Im-3m V(110) on Ibam SiS2(110) by r²SCAN+rVV10 (remark: this method failed a lab check: work of separation) → work of separation 2.25 J/m²
Pd5Ti2 (#15) by r²SCAN → colour CIELAB (L*) 79, colour CIELAB (a*) 2, colour CIELAB (b*) -1, colour CIELAB (C*) 2
C12H9F6N4P (#4) by r²SCAN+rVV10 → energy above hull 252 meV/atom, cohesive energy 5.01 eV/atom, density 1.73 g/cm³
CuSbAsTe (#166) by HSE → calculated band gap with spin-orbit coupling 0.00 eV
Zn4Pt2Ba3 (#12) by r²SCAN → elastic constant (C11) 53.3 GPa, elastic constant (C12) 38.2 GPa, elastic constant (C13) 30.7 GPa, elastic constant (C22) 67.2 GPa, elastic constant (C23) 36.2 GPa, elastic constant (C33) 55.1 GPa
BiMg3Sc4 (#12) by r²SCAN → elastic constant (C44) 29.7 GPa, elastic constant (C55) 25.1 GPa, elastic constant (C66) 48.6 GPa, elastic constant (C15) -19.0 GPa, elastic constant (C25) 9.2 GPa, elastic constant (C35) 12.4 GPa
SnPdAg4 (#5) by AM05 (remark: doubtful: it includes the strain energy of another functional's geometry) → energy of formation -0.11 eV/atom
(NH4)4P4S8·2H2O (#55) by r²SCAN + SOC → valence spin splitting 0.00 meV, valence spin splitting coefficient α 0.00 eV Å, conduction spin splitting 0.00 meV, conduction spin splitting coefficient α 0.00 eV Å
Sn3CrBa4O12 (#229) by r²SCAN+U shifted to the HSE06 gap → direct absorption at 589 nm 0.00 per μm, efficiency of an ideal solar cell 0.5 μm thick by direct absorption 8.0 %
BaRh2B2N (I4/mmm) by r²SCAN → field gradient Vzz (B) -1.40 ×10²¹ V/m², field gradient's asymmetry (B) 0.00, quadrupole coupling size (B) 1.37 MHz, highest NQR line (B) 0.685 MHz, field gradient Vzz (N) 1.27 ×10²¹ V/m², field gradient's asymmetry (N) 0.00
MgCaSrN6C6O6 (#146) by MACE-MPA-0 (machine-learned potential) → shear modulus (Hill average) 34.82 GPa, Young's modulus (Hill average) 90.70 GPa, highest zone-centre vibration of the computed cell 1498 cm⁻¹, Poisson's ratio (Hill average) 0.302
glassy In27.7Hf10.2O62 by r²SCAN with HSE06's shift (remark: a learned potential made the glass) → refractive index at 633 nm 2.104
SnPb7S8 (#123), neutral lead monovacancy (site 1 of 4), 32-atom cell by HSE → calculated gap between filled and empty levels 0.000 eV
ordered LiTiPtAl0.25Ga0.75 (#107) by GGA-PBEsol → density of states within about 0.4 eV of the Fermi level 0.467 states/eV per atom
SnNpCl6 (#148) by r²SCAN+U → electrons per atom (filled shells, Cl 3p) 5.3, band centre from the valence band top (filled shells, Cl 3p) -2.33 eV
Ba2CuCr2F14 (C2/c) by r²SCAN+U → distance to the next valence band of its spin 0.00 eV, distance to the valence top of the other spin 0.59 eV
Zn3Sc (#63) by r²SCAN → plasma frequency 4.45 eV, rms Fermi velocity 5.46 ×10⁵ m/s, resistivity times mean free path 14.2 ×10⁻¹⁶ Ω m², lowest plasma frequency 3.86 eV, highest plasma frequency 4.97 eV, resistivity times mean free path along best axis 11.5 ×10⁻¹⁶ Ω m²
V0.65Ti0.35O2 (Pnma), random alloy by r²SCAN+U → mean nearest neighbour distances (V–O) 1.94 Å, mean nearest neighbour distances (Ti–O) 1.97 Å
C9H20Br5N (I-4) by r²SCAN+rVV10 and r²SCAN → largest longitudinal e 0.05 C/m², size of hydrostatic d 0.0 pC/N, largest thickness coupling k2 0.3 %, largest clamped film e31f 0.07 C/m², largest harvesting figure 0.11 GPa
TbHo2TmN4 (P2/m) by r²SCAN → hole mass (along b) 0.47 m_e, hole mass (at 5° from [101]) 0.49 m_e, hole mass (at 5° from [10−1]) 0.51 m_e
PaSr2P3 (#12) by r²SCAN+rVV10 → energy above hull 0.0 meV/atom, cohesive energy 5.01 eV/atom, density 5.19 g/cm³, formation energy with spin-orbit coupling -1.457 eV/atom
IO2F (#9), +1% biaxial strain in the (010) plane by G0W0+BSE → binding energy of the lowest direct exciton 0.806 eV, energy of the lowest bright exciton 3.412 eV, refractive index at 589 nm with excitons 2.226
NiNb (#166), (10-14)-oriented surface by r²SCAN → work function 4.29 eV
Hg2BeSTe2 (#156) by r²SCAN → energy of formation -0.15 eV/atom
AgSbF6 (#206), conduction-band electrons by HSE06 + SOC → Seebeck coefficient at 300 K (doping 1e+18 per cm³) -419 μV/K, Seebeck coefficient at 300 K (doping 1e+19 per cm³) -228 μV/K, Seebeck coefficient at 300 K (doping 1e+20 per cm³) -76 μV/K
TaCs2OCl5 (#107) by TM → hole mass (harmonic mean over directions) 1.695 m_e
ordered Mo0.5W0.5Al5 (#149) by HSE → density of states within about 0.4 eV of the Fermi level 0.148 states/eV per atom, shear modulus (Hill average) 108.9 GPa, Young's modulus (Hill average) 257.1 GPa, elastic constant C11 262.0 GPa, elastic constant C12 66.60 GPa, elastic constant C13 62.29 GPa
CrPd2Se6 (#12) by r²SCAN+rVV10 (remark: elastically unstable) → elastic constant (C44) 25.4 GPa, elastic constant (C55) 11.4 GPa, elastic constant (C66) -4.9 GPa, elastic constant (C15) 1.4 GPa, elastic constant (C25) -20.6 GPa, elastic constant (C35) -10.8 GPa
sulvanite-type NbCu3Te4, antimony substitutional on tellurium, in the growth that favours it most by r²SCAN+rVV10 with HSE06 band edges → formation energy with Fermi level in mid gap 0.88 eV
PbAg2O2 (#15), at 300 K by r²SCAN → lattice thermal conductivity 2.4 W/(m K), isotopically pure lattice thermal conductivity 2.4 W/(m K), lattice thermal conductivity in 100 nm grains 1.9 W/(m K), lattice thermal diffusivity 1.2 mm²/s, isochoric heat capacity 2.07 MJ/(m³ K), heat capacity weighted anharmonic linewidth percent of frequency 2.3
La8Co3Ir (Cm) by r²SCAN → states at the Fermi level per eV per atom of its element (La 5d) 0.71, states at the Fermi level per eV per atom of its element (La 4f) 0.067, states at the Fermi level per eV per atom of its element (Co 3d) 0.23, states at the Fermi level per eV per atom of its element (Ir 5d) 0.10
beta-OsP4 (#2), (001)-oriented surface, 4.7 Å film by optB88-vdW → work function 5.10 eV